DFT results

DFT-r2SCAN predicts that Sr2LaPt4Sn3 (P-4m2) has an energy above the convex hull of 75 meV per atom, a cohesive energy E_c of 4.91 eV per atom, a density of states at the Fermi energy of 0.45 per eV per atom, an unrenormalized Sommerfeld coefficient γ_0 of 10.5 mJ/(mol K²), a crystallographic density D_x of 9.71 g/cc and a formation energy with SOC of -0.878 eV per atom.
DFT-r2SCAN gives Ru2ZnB (Cmcm) an energy above the convex hull of 17 meV per atom, a cohesive energy E_c of 5.28 eV per atom, a density of states at the Fermi energy of 0.44 per eV per atom, an unrenormalized Sommerfeld coefficient γ_0 of 4.16 mJ/(mol K²) and a crystallographic density D_x of 9.83 g/cc.
DFT-r2SCAN gives LaRh4Ir2 (I4/mmm) an energy above the convex hull of 70 meV per atom, a cohesive energy E_c of 5.98 eV per atom, a density of states at the Fermi energy of 1.26 per eV per atom, an unrenormalized Sommerfeld coefficient γ_0 of 20.72 mJ/(mol K²), a crystallographic density D_x of 13.56 g/cc and a formation energy with SOC of -0.289 eV per atom.
DFT-r2SCAN predicts that Cr4InGeC2 (P-6m2) has an energy above the convex hull of 2 meV per atom, a cohesive energy E_c of 4.46 eV per atom, a density of states at the Fermi energy of 0.46 per eV per atom, an unrenormalized Sommerfeld coefficient γ_0 of 8.72 mJ/(mol K²) and a crystallographic density D_x of 6.82 g/cc.
DFT-r2SCAN predicts that HfPt2Ag (P4/mmm) has an energy above the convex hull of 61 meV per atom, a cohesive energy E_c of 5.97 eV per atom, a density of states at the Fermi energy of 0.25 per eV per atom, an unrenormalized Sommerfeld coefficient γ_0 of 2.36 mJ/(mol K²), a crystallographic density D_x of 16.56 g/cc and a formation energy with SOC of -0.797 eV per atom.
DFT-r2SCAN predicts that YSc3Al4 (Pmma) has an energy above the convex hull of 32 meV per atom, a cohesive energy E_c of 4.27 eV per atom, a density of states at the Fermi energy of 0.55 per eV per atom, an unrenormalized Sommerfeld coefficient γ_0 of 10.24 mJ/(mol K²) and a crystallographic density D_x of 3.39 g/cc.
DFT-r2SCAN gives Sc3ZrIr (C2/m) an energy above the convex hull of 124 meV per atom, a cohesive energy E_c of 5.42 eV per atom, a density of states at the Fermi energy of 0.92 per eV per atom, an unrenormalized Sommerfeld coefficient γ_0 of 10.80 mJ/(mol K²), a crystallographic density D_x of 6.59 g/cc and a formation energy with SOC of -0.433 eV per atom.
DFT-r2SCAN predicts that YNi4Au (F-43m) has an energy above the convex hull of 32 meV per atom, a cohesive energy E_c of 4.70 eV per atom, a density of states at the Fermi energy of 0.83 per eV per atom, an unrenormalized Sommerfeld coefficient γ_0 of 11.76 mJ/(mol K²), a crystallographic density D_x of 10.42 g/cc and a formation energy with SOC of -0.349 eV per atom.
DFT-r2SCAN predicts that CoZnGa (Pmmm) has an energy above the convex hull of 0.0 meV per atom, a cohesive energy E_c of 3.16 eV per atom, a density of states at the Fermi energy of 0.25 per eV per atom, an unrenormalized Sommerfeld coefficient γ_0 of 1.80 mJ/(mol K²) and a crystallographic density D_x of 7.31 g/cc.
DFT-r2SCAN gives Ca2MgGa6 (P-3m1) an energy above the convex hull of 70 meV per atom, a cohesive energy E_c of 2.94 eV per atom, a density of states at the Fermi energy of 0.32 per eV per atom, an unrenormalized Sommerfeld coefficient γ_0 of 6.75 mJ/(mol K²) and a crystallographic density D_x of 4.74 g/cc.
r2SCAN+rVV10 gives In3BiSe (P2_1/m) an energy above the convex hull of 61 meV per atom, a cohesive energy E_c of 2.85 eV per atom, a density of states at the Fermi energy of 0.013 per eV per atom, an unrenormalized Sommerfeld coefficient γ_0 of 0.15 mJ/(mol K²), a crystallographic density D_x of 7.01 g/cc and a formation energy with SOC of -0.207 eV per atom.
DFT-r2SCAN predicts that Hf2NbGa2 (P4/mbm) has an energy above the convex hull of 57 meV per atom, a cohesive energy E_c of 5.46 eV per atom, a density of states at the Fermi energy of 0.70 per eV per atom, an unrenormalized Sommerfeld coefficient γ_0 of 8.20 mJ/(mol K²), a crystallographic density D_x of 10.67 g/cc and a formation energy with SOC of -0.494 eV per atom.
DFT-r2SCAN gives Sr3CuSn3 (C2/m) an energy above the convex hull of 43 meV per atom, a cohesive energy E_c of 3.36 eV per atom, a density of states at the Fermi energy of 0.29 per eV per atom, an unrenormalized Sommerfeld coefficient γ_0 of 4.83 mJ/(mol K²), a crystallographic density D_x of 5.32 g/cc and a formation energy with SOC of -0.641 eV per atom.
DFT-r2SCAN gives CaPt4Ag (F-43m) an energy above the convex hull of 0.0 meV per atom, a cohesive energy E_c of 5.21 eV per atom, a density of states at the Fermi energy of 0.52 per eV per atom, an unrenormalized Sommerfeld coefficient γ_0 of 7.32 mJ/(mol K²), a crystallographic density D_x of 14.41 g/cc and a formation energy with SOC of -0.574 eV per atom.
DFT-r2SCAN gives Mg14BiSb (P-6m2) an energy above the convex hull of 80 meV per atom, a cohesive energy E_c of 1.85 eV per atom, a density of states at the Fermi energy of 0.33 per eV per atom, an unrenormalized Sommerfeld coefficient γ_0 of 12.6 mJ/(mol K²), a crystallographic density D_x of 3.03 g/cc and a formation energy with SOC of -0.045 eV per atom.
DFT-r2SCAN predicts that TiNiPd2 (P4/mmm) has an energy above the convex hull of 51 meV per atom, a cohesive energy E_c of 4.93 eV per atom, a density of states at the Fermi energy of 0.26 per eV per atom, an unrenormalized Sommerfeld coefficient γ_0 of 2.40 mJ/(mol K²) and a crystallographic density D_x of 9.69 g/cc.